DFT results

Ge1 Pb1 in F-43m / DFT-PBE / unit-cell volume 265.1 Å³ / number of atoms in the cell 8
CeSi in Pnma / DFT-r2SCAN / unit-cell volume (Z = 4) 195.6 Å³
ruthenium oxide in P4$_{2}$/mnm / DFT (LDA) / unit-cell volume (Z = 2) 60.41 Å³
Ca1 Sc2 Se4 Y1 in P2/m / DFT-r2SCAN / unit-cell volume 179.3 Å³ / number of formula units Z 1
N1 Ta1 W1 in P3m1 / DFT-PBEsol / unit-cell volume (Z = 1) 37.99 Å³ / volume per atom 12.66 Å³
zinc telluride in P-3m1 / PET-OMAD-S+D3(BJ) (machine-learned potential) / unit-cell volume 102.2 Å³ / number of atoms in the cell 4 / volume per atom 25.55 Å³
Bi1 In1 Te2 in C2/m / DFT-PBEsol / unit-cell volume 590.9 Å³ / number of formula units Z 4
Mg1 O2 Zn1 in Pmn2$_{1}$ / DFT-r2SCAN / unit-cell volume 94.58 Å³ / number of formula units Z 2
ScTlSe2 in P63/mmc / PET-OMAD-S (machine-learned potential) / unit-cell volume (8 atoms) 199.0 Å³
inverse Heusler Fe$_{2}$RhGe / DFT-r2SCAN / unit-cell volume 203.2 Å³ / number of atoms in the cell 16
Ga3 Ni5 in Cmmm / PET-OMAD-S (machine-learned potential) / unit-cell volume (16 atoms) 183.0 Å³
Cu3 Pd2 Zn1 in P-3m1 / PET-MAD-S 1.6 (machine-learned potential) / unit-cell volume (Z = 1) 78.27 Å³